DFT results

Within DFT-r2SCAN, C12H8MnN2Se3Sn (space group P-1) is found to have a mean Mn spin magnetic moment including the spin polarization it induces of 4.96 Bohr magnetons. MnK3O3Se (space group R3c) was studied in DFT-r2SCAN, where its mean Mn spin magnetic moment including the spin polarization it induces equals 2 Bohr magnetons. MnNiCsCl6 (space group C2) was studied in r2SCAN+U+rVV10, where its mean Ni spin magnetic moment including the spin polarization it induces equals 2 Bohr magnetons and its mean Mn spin magnetic moment including the spin polarization it induces equals 4 Bohr magnetons. Within r2SCAN+U, MnH2S2O8 (space group P21/c) is found to have a mean Mn spin magnetic moment including the spin polarization it induces of 5 Bohr magnetons. Within DFT-r2SCAN, V4MnSe8 (space group F-43m) is found to have a mean Mn spin magnetic moment including the spin polarization it induces of 4.57 Bohr magnetons and a mean V spin magnetic moment including the spin polarization it induces of 1.61 Bohr magnetons. NiTlLiF6 (space group P42nm) was studied in r2SCAN+U, where its mean Ni spin magnetic moment including the spin polarization it induces equals 2 Bohr magnetons. ReRbCl6 (space group R-3) was studied in DFT-r2SCAN, where its mean Re spin magnetic moment including the spin polarization it induces equals 1.98 Bohr magnetons. Within DFT-r2SCAN, V3NaBr8 (space group R-3m) is found to have a mean V spin magnetic moment including the spin polarization it induces of 2.66 Bohr magnetons. Within DFT-r2SCAN, FeV8 (space group I4/mmm) is found to have a mean Fe spin magnetic moment including the spin polarization it induces of 1.1 Bohr magnetons. NbTa2Ti8 (space group C2/m) was studied in DFT-r2SCAN, where its mean Nb spin magnetic moment including the spin polarization it induces equals 0.65 Bohr magnetons. Within DFT-r2SCAN, cubic perovskite RuBaO3 (space group Pm-3m) is found to have a mean Ru spin magnetic moment including the spin polarization it induces of 2.22 Bohr magnetons. FeTlRbBr4 (space group P21) was studied in r2SCAN+U+rVV10, where its mean Fe spin magnetic moment including the spin polarization it induces equals 4 Bohr magnetons. RhCr3V4 (space group P4/mmm) was studied in DFT-r2SCAN, where its mean V spin magnetic moment including the spin polarization it induces equals 1.04 Bohr magnetons. CrLaGeO5 (space group Pbam) was studied in DFT-r2SCAN, where its mean Cr spin magnetic moment including the spin polarization it induces equals 2.94 Bohr magnetons. Within r2SCAN+U+rVV10, FeCl2·2H2O (space group C2/m) is found to have a mean Fe spin magnetic moment including the spin polarization it induces of 4 Bohr magnetons. Ca2MgIr2 (space group Immm) was studied in DFT-r2SCAN, where its mean Ir spin magnetic moment including the spin polarization it induces equals 0.26 Bohr magnetons. Within DFT-r2SCAN, Rb2GdGaSi4O12 (space group C2/c) is found to have a mean Gd spin magnetic moment including the spin polarization it induces of 7 Bohr magnetons. VMoCo6 (space group P-6m2) was studied in DFT-r2SCAN, where its mean V spin magnetic moment including the spin polarization it induces equals 0.94 Bohr magnetons. Within DFT-r2SCAN, NiRb3O2 (space group P41212) is found to have a mean Ni spin magnetic moment including the spin polarization it induces of 1 Bohr magnetons. Li2MnV(P2O7)2 (space group P1) was studied in r2SCAN+U, where its mean Mn spin magnetic moment including the spin polarization it induces equals 4 Bohr magnetons and its mean V spin magnetic moment including the spin polarization it induces equals 2 Bohr magnetons. MnWV2 (space group P4/mmm) was studied in DFT-r2SCAN, where its mean V spin magnetic moment including the spin polarization it induces equals 1.18 Bohr magnetons and its mean Mn spin magnetic moment including the spin polarization it induces equals 2.52 Bohr magnetons. Co4NbTa (space group F-43m) was studied in DFT-r2SCAN, where its mean Co spin magnetic moment including the spin polarization it induces equals 1.61 Bohr magnetons. Within r2SCAN+U, MnLaBaO4 (space group Pnma) is found to have a mean Mn spin magnetic moment including the spin polarization it induces of 4 Bohr magnetons. Al2MnTe4 (space group Fd-3m) was studied in r2SCAN+rVV10, where its mean Mn spin magnetic moment including the spin polarization it induces equals 5 Bohr magnetons.